Formula & Space group & Functional & Remark & Result \\
\hline
FeTi₆Sb & #136 & DFT-r2SCAN & - & unit cell volume 269.3 Å³; number of atoms in the cell 16 \\
Sn₃Mg₄GeP₈ & #1 & DFT-r2SCAN & - & conventional cell volume (16 atoms) 387.6 Å³ \\
Fe₂NbTa₃ & #123 & DFT-r2SCAN & - & cell volume 94.20 Å³; number of formula units Z 1 \\
Al₃Mo₂Sr₃ & #63 & DFT-r2SCAN & - & cell volume (Z = 4) 863.7 Å³; volume per atom 26.99 Å³ \\
Ga₂Ir & #225 & SevenNet-0 (machine-learned potential) & - & volume of the conventional unit cell (12 atoms) 210.6 Å³ \\
antiperovskite SnCa₃O & - & DFT-HSE06 & - & conventional cell volume (5 atoms) 112.5 Å³ \\
Sc₄Sr₂BaO₉ & #166 & mBEEF & - & conventional cell volume (hexagonal axes) 689.3 Å³; number of atoms in the cell 48; volume per atom 14.36 Å³ \\
B₅PAs₂Sb₂ & #44 & DFT-PBEsol & - & cell volume 294.6 Å³; number of atoms in the cell 20; volume per atom 14.73 Å³ \\
Al₃HfC₃Si & #160 & DFT-PBEsol & - & conventional cell volume (hexagonal axes, 24 atoms) 290.3 Å³; volume per atom 12.10 Å³ \\
Ta₃Ge₂Si₄ & #21 & PET-OMat-S (machine-learned potential) & - & conventional cell volume (Z = 2) 275.1 Å³ \\
U4Re7Si6 & Im-3m & DFT-r2SCAN & - & cell volume 556.2 Å³; number of atoms in the cell 34 \\
Bi₂SnLa₄ & #122 & r2SCAN+rVV10 & - & unit-cell volume (28 atoms) 950.9 Å³ \\
Ga₄Fe & #229 & DFT-PBE & doubtful & cell volume 173.0 Å³; number of atoms in the cell 10 \\
Zr₄La₂C₅ & #166 & DFT-r2SCAN & - & unit cell volume (hexagonal axes) 545.5 Å³; number of formula units Z 3 \\
GdNO₅H₂ & #4 & DFT-r2SCAN & - & conventional cell volume (Z = 2) 181.1 Å³ \\
ZrSnS₄ & #156 & PET-OMat-S+D3(BJ) (machine-learned potential) & - & unit-cell volume (Z = 2) 268.4 Å³ \\